{"formula": "Pb6S2SeTe3", "sg": "C2/m", "xc": "PET-MAD-S 1.6 (machine-learned potential)", "unit cell volume (24 atoms) [Å³]": 751.2, "volume per atom [Å³]": 31.30}
{"formula": "double perovskite Br6Cs2NaY", "xc": "r2SCAN meta-GGA", "unit cell volume [Å³]": 1458, "number of formula units Z": 4}
{"formula": "CuKO3Sb", "sg": "Imm2", "xc": "DFT (PBEsol)", "unit cell volume [Å³]": 164.2, "number of atoms in the cell": 12}
{"formula": "cadmium", "sg": "Im-3m", "xc": "DFT (PBEsol)", "unit cell volume (2 atoms) [Å³]": 42.71}
{"formula": "Zn5SeTe4", "sg": "I-4m2", "xc": "Stillinger-Weber (force field)", "unit cell volume [Å³]": 544.4, "number of formula units Z": 2}
{"formula": "CaPtSi", "sg": "Pnma", "xc": "r2SCAN meta-GGA", "unit cell volume [Å³]": 223.4, "number of formula units Z": 4, "volume per atom [Å³]": 18.62}
{"formula": "S4TiZr", "sg": "P2/m", "xc": "HSE06+D3(BJ)", "unit cell volume [Å³]": 117.7, "number of formula units Z": 1}
{"formula": "PVZr", "sg": "Pnma", "xc": "DFT (PBEsol)", "unit cell volume [Å³]": 179.1, "number of atoms in the cell": 12}
{"formula": "Bi4Se3", "sg": "R-3m", "xc": "rVV10", "unit cell volume (hexagonal axes, 42 atoms) [Å³]": 1342}
{"formula": "EuP2Sn2", "sg": "R-3m", "xc": "r2SCAN+rVV10", "unit cell volume (hexagonal axes) [Å³]": 373.1, "number of atoms in the cell": 15}
{"formula": "gray tin (tin)", "xc": "DFT (PBE)", "unit cell volume [Å³]": 298.0, "number of atoms in the cell": 8}
{"formula": "AlInO3", "sg": "R3m", "xc": "rSCAN", "unit cell volume (hexagonal axes) [Å³]": 162.5, "number of formula units Z": 3}
{"formula": "PtV3", "sg": "P4/mmm", "xc": "r2SCAN meta-GGA", "unit cell volume (4 atoms) [Å³]": 55.40}
{"formula": "Ca7Ge4Cl28", "sg": "P-1", "xc": "r2SCAN+rVV10", "unit cell volume (Z = 2) [Å³]": 2305}
{"formula": "barium titanium sulfide", "sg": "Cmmm", "xc": "HSE06 hybrid DFT", "unit cell volume (Z = 4) [Å³]": 449.2}
{"formula": "SSe3Sn4", "sg": "Cm", "xc": "DFT (PBEsol)", "unit cell volume (16 atoms) [Å³]": 494.8}